Computed values

crystal; space group; method; remark; result
YSi2; P6/mmm; r2SCAN+rVV10; -; magnetic moment 0.00 μB/formula unit
Bi7CrSi8O28; P1; r²SCAN; the magnetic order is undecided; magnetic moment 3.00 μB per formula unit
uranium rhenium oxide UReO6; R32; r2SCAN+rVV10; -; magnetic moment 0.00 μB per formula unit
Sr2AlSbO6; Fm-3m; r²SCAN; -; total magnetic moment 0.00 μB/formula unit
wurtzite-stannite Ag2HgSnS4; -; r2SCAN+rVV10; -; net moment 0.00 μB/formula unit
Zr2CrAg; P4mm; r²SCAN; the magnetic order is undecided; total magnetic moment 0.38 μB per formula unit
intermetallic CoCu14Al; Amm2; r²SCAN; -; total spin moment per formula unit 0.00 μB
Sr3Al3N5; P-1; r2SCAN+rVV10; -; net magnetic moment 0.00 μB per formula unit
titanium carbide Ti2C3; I-43d; GGA-PBE; -; magnetic moment per formula unit 0.00 μB
Th3SeS2; Immm; r²SCAN; -; total spin moment 0.00 μB/formula unit
intermetallic Co3Au3Sn2; R3m; DFT-LDA; another spin order may be lower; net magnetic moment 3.46 μB/formula unit
VSTe; R-3m; rev-vdW-DF2; "doubtful; other calculations of this phase find no net moment"; total magnetic moment 1.05 μB/formula unit
pyrochlore calcium pyroniobate; -; r²SCAN; -; net moment m per formula unit 0.00 Bohr magnetons
dicobalt silicide (Co2Si); I4/mcm; r²SCAN; -; magnetic moment per formula unit 0.00 μB
Mo3Fe3GeP2; P-62m; r²SCAN; -; magnetic moment per formula unit 0.00 μB
tungsten iron arsenide W2Fe3As; P6_3/mmc; r²SCAN; another spin order may be lower; magnetic moment 7.81 μB/formula unit
cesium potassium manganese fluoride CsK2Mn2F7; I4/mmm; r²SCAN; -; total spin moment per formula unit 0.00 μB
Ag2MgP2S6; C2/c; r2SCAN+rVV10; -; total spin moment per formula unit 0.00 μB
intermetallic Sc5Pb3; P6_3/mcm; BLYP; -; net moment m per formula unit 0.00 Bohr magnetons
potassium niobium sulfide KNb6S8; P-3; r²SCAN; -; net moment m per formula unit 0.00 Bohr magnetons
intermetallic YCo3Ni2; P6/mmm; MS-B86bl; -; magnetic moment 5.05 μB/formula unit
ThHfO4; P-4m2; r²SCAN; -; magnetic moment 0.00 μB per formula unit
intermetallic Ag3Rh3Co6Al4; Cm; HSE; another spin order may be lower; magnetic moment 11.44 μB per formula unit
magnesium difluoride (MgF2); Fd-3m; GGA-PBE; -; net magnetic moment 0.00 μB/formula unit
intermetallic LuPtIn; P-62m; r²SCAN; -; magnetic moment 0.00 μB per formula unit
indium monobismuthide (InBi); P-6m2; GGA-PBEsol; -; net moment m per formula unit 0.00 Bohr magnetons
tantalum niobium carbide TaNb2C3; C2/m; r²SCAN; -; total magnetic moment 0.00 μB/formula unit
CaMnHf2N4; Cmcm; r²SCAN; -; magnetic moment per formula unit 0.00 μB
intermetallic CaMg2Fe2Ga; P2_1/m; GGA-PBE; -; magnetic moment 0.00 μB/formula unit
Be4CrAl; P-3m1; GGA-PBE; -; total moment μ_tot 0.2 μB per formula unit
magnesium gallium nitride Mg3GaN3; R3m; HSE; -; total spin moment per formula unit 0.00 μB
gallium vanadium sulfide GaV4S8; F-43m; PBE+U; -; magnetic moment per formula unit 7.00 μB